Simulation summary

Pb2ZrSnO6 [Pmm2] by DFT-PBEsol => unit cell volume (Z = 1) 140.8 Å³
FeZn2Cu [P4/mmm] by PET-OMat-S (machine-learned potential) => unit cell volume (Z = 1) 51.04 Å³, volume per atom 12.76 Å³
Zr5VAu2 [P-4m2] by DFT-PBEsol (remark: not the ground state) => unit cell volume 153.5 Å³, number of formula units Z 1, volume per atom 19.19 Å³
MgYCuP2 [P3m1] by DFT-r2SCAN => unit cell volume (5 atoms) 94.58 Å³
cubic ReO3 by PET-OMat-S (machine-learned potential) => unit cell volume (4 atoms) 54.47 Å³, volume per atom 13.62 Å³
CoS [F-43m] by DFT-r2SCAN => unit cell volume 141.5 Å³, number of atoms in the cell 8
Ti3S3Se2Te [P3m1] by GFN1-xTB (tight binding) (remark: doubtful: it relaxed to a cell whose proportions differ from the given one's by over 8%) => unit cell volume 161.2 Å³, number of formula units Z 1, volume per atom 17.91 Å³
SmSeCl [Pmmn] by r2SCAN+rVV10 => unit cell volume 179.2 Å³, number of formula units Z 2
CdAlBiTe [R3m] by DFT-r2SCAN => unit cell volume (hexagonal axes, Z = 3) 402.7 Å³
Ag7AsS6 [P213] by DFT-PBEsol => unit cell volume (Z = 4) 1107 Å³, volume per atom 19.77 Å³
Sr3Ge5 [P-62m] by DFT-r2SCAN => unit cell volume 214.9 Å³, number of atoms in the cell 8, volume per atom 26.86 Å³
Ba2PdCuP2 [P-6m2] by SevenNet-0 (machine-learned potential) => unit cell volume 147.7 Å³, number of formula units Z 1
Re3Sn [Pm-3n] by DFT (LDA) => unit cell volume 125.8 Å³, number of formula units Z 2
TaNb2B4 [Immm] by DFT-PBEsol => unit cell volume 143.6 Å³, number of formula units Z 2
HfCr3C2N2 [C2/m] by HISS => unit cell volume 145.0 Å³, number of atoms in the cell 16, volume per atom 9.065 Å³
RhAs [P63/mmc] by DFT-r2SCAN => unit cell volume 64.53 Å³, number of atoms in the cell 4, volume per atom 16.13 Å³
Cr3Co2GeN [Fd-3m] by DFT (LDA) => unit cell volume (Z = 16) 1119 Å³
SrPbZr2O6 [P4/mmm] by DFT-r2SCAN => unit cell volume 143.3 Å³, number of formula units Z 1
BiPO4 [Cm] by DFT-r2SCAN => unit cell volume (Z = 2) 160.7 Å³, volume per atom 13.39 Å³
tetragonal CrB by DFT-r2SCAN => unit cell volume 131.8 Å³, number of atoms in the cell 16, volume per atom 8.240 Å³
WRh2Cu [I4/mmm] by BLYP => unit cell volume 117.4 Å³, number of formula units Z 2
SnPb2CGe2 [C2] by PET-OMAD-S (machine-learned potential) => unit cell volume (Z = 2) 308.5 Å³, volume per atom 25.71 Å³
Li4AuCl5 [P-31m] by r2SCANh => unit cell volume 547.5 Å³, number of atoms in the cell 30, volume per atom 18.25 Å³
HgSnF6 [R-3] by PET-OMat-S (machine-learned potential) => unit cell volume (hexagonal axes) 406.1 Å³, number of atoms in the cell 24